Simulation summary

| crystal | symmetry | case | functional | remark | result |
|---|---|---|---|---|---|
| Ge2TaW2Zr | #99 | - | DFT-LDA | - | DOS within ~0.2 eV of EF 0.685 states/eV per atom |
| Cd2Pb2S3Te | #38 | - | AM05 | - | formation energy -0.42 eV/atom |
| GaIrPdSnSr | #129 | - | r2SCAN meta-GGA | - | DOS at EF with SOC 0.53 per eV per atom |
| C8H7FO2 | P21/c | - | r²SCAN+rVV10 | - | E_above_hull 219 meV per atom; atomisation energy per atom 5.07 eV/atom; density ρ 1.54 g/cm3 |
| CeMnNi4 | #216 | - | r²SCAN + SOC | - | orbital moment per Ce atom (M ∥ a) -0.148 Bohr magnetons; orbital moment per Ni atom (M ∥ a) 0.027 Bohr magnetons |
| AgCu2Sb2Sr | #164 | (10-10) facet, 3.8 Å thick film | r2SCAN meta-GGA | - | DOS within ~0.2 eV of EF 0.448 states/eV per atom |
| YOI on BiITe | - | - | r²SCAN+rVV10 with HSE06 band edges | - | conduction-band edge of YOI above that of BiITe 2.18 eV |
| ordered Ga0.5Al1.5O3 | #148 | p-type transport | HSE06 + SOC | - | (PF/τ)_max (300 K) 26 ×10¹⁰ W/(m K² s); (PF/τ)_max (600 K) 37 ×10¹⁰ W/(m K² s) |
| Sr5Pt2Sn | I4/mcm | - | r2SCAN meta-GGA | - | Fermi-level DOS projected onto Sr 4d orbitals (per eV per Sr atom) 0.47; Fermi-level DOS projected onto Pt 5d orbitals (per eV per Pt atom) 0.12; Fermi-level DOS projected onto Sn 5s orbitals (per eV per Sn atom) 0.027; Fermi-level DOS projected onto Sn 5p orbitals (per eV per Sn atom) 0.49 |
| Co2CuTa | #123 | - | r2SCAN meta-GGA | - | calculated electronic band gap 0.00 eV |
| Mg2O6PaRb3 | #12 | - | r²SCAN shifted to the HSE06 gap | - | refractive index along c* at a wavelength of 589 nm 1.80; index of refraction for b-polarized light (589 nm) 1.84; index of refraction for a-polarized light (589 nm) 1.84 |
| Sc5Si3/ZnSe(110) interface | - | - | r²SCAN with HSE06 band edges | this method failed its lab check | barrier height ΦBn 0.41 eV; barrier height ΦBp 1.88 eV |
| Sr4Te5Y | #87 | - | r2SCAN meta-GGA | - | formation energy -1.90 eV/atom |
| Bi2Ni4Sb2Ti3 | #121 | - | HSE06 + SOC | - | Seebeck coefficient at zero doping and 300 K with 1/τ(E) ∝ DOS(E) -136 μV K⁻¹; Seebeck coefficient at zero doping and 600 K with 1/τ(E) ∝ DOS(E) 7 μV K⁻¹; Seebeck coefficient at zero doping and 900 K with 1/τ(E) ∝ DOS(E) -1 μV K⁻¹ |
| C10H7NS | P-1 | - | r²SCAN+rVV10 | - | hole effective mass along [010] 3.3 m_0; effective hole mass 16° away from the [1−11] direction 9.2 m_0; effective hole mass 18° away from the [10−1] direction 18 m_0 |
| Ca4Ta2O9 | P21/c | Li on Ca's site, site 4e at 0.38 0.02 0.07 | DD-RSH-CAM | - | (+1/0) donor level above the valence band 1.95 eV; (+1/0) donor level below the conduction band 5.09 eV; (0/-1) acceptor level above the valence band 2.08 eV; (0/-1) acceptor level below the conduction band 4.97 eV |
| Al16Rh7Ti6 | #225 | (100) facet, 4 Al termination above Ti and, on the other side, 4 Al termination above Ti4Rh3 | r2SCAN meta-GGA | - | average surface formation energy 2.07 J m⁻²; mean surface stress (fxx + fyy)/2 (tension positive) 1.3 N/m |
| BaLaPt2 | #166 | - | r2SCAN meta-GGA | - | unscreened Drude plasma frequency ħω_p 4.26 eV; smallest principal Drude plasma energy ħω_p 4.18 eV; lowest plasmon energy ħω_pl 1.06 eV; threshold photon energy ħω_ib for interband absorption 0.38 eV; extent of the optically clear region above the plasmon energy 0.00 eV; total solar absorptance of an opaque surface 57 % |
| SrLaPd4 | F-43m | - | r2SCAN meta-GGA | - | electronic DOS at the Fermi energy 0.66 per eV per atom |
| AlAu | #62 | ISPIN = 1 | r2SCAN meta-GGA | - | compression modulus 116 GPa |
| C2HfN2V3 | #156 | - | MACE-MPA-0 (machine-learned potential) | - | Hill-averaged shear modulus GH 63.96 GPa; isotropic Young's modulus in the Voigt–Reuss–Hill (VRH) scheme 177.6 GPa; elastic stiffness c11 419.7 GPa; elastic stiffness c12 138.9 GPa; elastic stiffness c13 198.4 GPa; elastic stiffness c33 502.3 GPa |
| Ba8Bi4F2O | #139 | - | r²SCAN + SOC | The undoped crystal's own electrons and holes change the coefficient by 10 μV/K or more up to 10¹⁹ per cm³ at 300 K, up to 10¹⁹ at 600 K and up to 10²⁰ at 900 K, and the second set's often at heavier doping and lower temperature too. Those values hang on the gap, and on giving electrons and holes the same relaxation time. r2SCAN usually makes a gap too narrow. HSE06 gives these bands a gap of 0.38 eV | a-axis electrical conductivity per relaxation time σ/τ of the undoped material at 300 K 1.2 ×10¹⁸ per Ω m s; a-axis electrical conductivity per relaxation time σ/τ of the undoped material at 600 K 3.2 ×10¹⁸ per Ω m s; a-axis electrical conductivity per relaxation time σ/τ of the undoped material at 900 K 5.4 ×10¹⁸ per Ω m s |
| CuNi3 | #123 | - | EAM (force field) | without LO-TO splitting | maximum zone-center phonon frequency (no LO-TO splitting) 312 1/cm |
| NiRu3Ga4 | Pmmm | - | r2SCAN meta-GGA | metallic, and in good metals electrons carry most of the heat | bulk-to-shear modulus ratio 2.10; longitudinal sound velocity 5.84 km/s; transverse sound velocity 3.15 km/s; vm 3.51 km/s; ΘD 443 K; lower limit of lattice thermal conductivity 1.2 W/m·K |
| amorphous nickel-boron (63 at.% Ni and 37 at.% B) | - | - | r2SCAN meta-GGA | a learned potential made the glass; this method failed its lab check | thermal conductivity k at 300 K 5.75 W/m·K; electronic contribution to the thermal conductivity at 300 K 4.89 W/m·K; phonon thermal conductivity at 300 K 0.86 W/m·K |
| CoMoTi2 | #225 | - | r2SCAN meta-GGA | - | shear modulus G 75.2 GPa; modulus of elasticity in tension 197 GPa; Poisson's ratio (μ) 0.31; density ρ 7.34 g/cm3; bulk modulus (K) 171 GPa; AU 0.48 |
| Zr3NiRhAuAl3 | P-6 | - | r2SCAN meta-GGA | - | Zr 4d orbital occupancy per atom 3.0; barycentre of the filled part of the Zr 4d band referenced to the Fermi energy -2.52 eV; Ni 3d orbital occupancy per atom 8.9; barycentre of the filled part of the Ni 3d band referenced to the Fermi energy -2.41 eV; Rh 4d orbital occupancy per atom 8.2; barycentre of the filled part of the Rh 4d band referenced to the Fermi energy -3.35 eV |
| O6ReSb | #11 | - | r2SCAN meta-GGA | - | net spin moment 0.00 μB per atom |
| β-AlF6Na3 | #71 | - | r2SCAN meta-GGA | - | hole effective mass along the c axis 3.7 m_0; a-axis hole effective mass 5.0 m_0; hole effective mass along [010] 6.3 m_0 |
| Co3Fe2Ni2 | #12 | - | r²SCAN + SOC | - | magnetocrystalline anisotropy constant 0.98 MJ/m³; anisotropy energy E_ani 0.068 meV per magnetic atom; μ₀H_a 1.3 T; hardness parameter κ 0.59; theoretical limit of the magnetic energy product (BH)_max 703 kJ/m³; spin magnetization 1.88 T |
| FePd9Ag2 | P4/mmm | - | HSE06 hybrid DFT | - | calculated electronic band gap 0.00 eV |
| O5RuZn3 | #51 | - | r2SCAN meta-GGA | - | formation energy -1.44 eV/atom |